First-principles data

| Crystal | Space group | System | Theory | Remark | Electron effective mass [m_e] |
|---|---|---|---|---|---|
| LiMnCl<sub>6</sub> | C2/m | - | HSE | - | 2.06 |
| MgPbSe<sub>2</sub> | P-3m1 | - | r²SCAN | - | 0.28 |
| ZrS<sub>2</sub> | P6<sub>3</sub>mc | (0001)-plane biaxial strain: -1% | DFT-LDA | doubtful: differences from other cells or methods may come from unequal k-meshes, smearings or other settings | 0.65 |
| MgHgSi<sub>2</sub>As<sub>3</sub>P | P1 | - | HSE | - | 0.15 |
| BaHOI | P6<sub>3</sub>mc | - | r²SCAN | - | 0.37 |
| Ra(AsF6)2 | P1 | - | r2SCAN+rVV10 | - | 0.89 |
| Li<sub>2</sub>Ba<sub>3</sub>Si<sub>2</sub> | Pbcm | - | r²SCAN | - | 0.79 |
| PbSrSbBr | R3m | - | MS0 | - | 0.22 |
| ludwigite-type Ni<sub>5</sub>SnO<sub>4</sub>(BO<sub>3</sub>)<sub>2</sub> | Pnma | - | r2SCAN+U | - | 0.50 |
| HfZr<sub>3</sub>S<sub>8</sub> | P2/m | two-dimensional (2D) nanosheet, 2 monolayers | HSE03 | doubtful: the result may have an error that comes from the set-up or the analysis | 0.49 |
| CsI<sub>3</sub> | R-3m | - | GGA-PBEsol | - | 1.06 |
| C<sub>16</sub>H<sub>13</sub>BrO | P-1 | - | r2SCAN+rVV10 | - | 9.60 |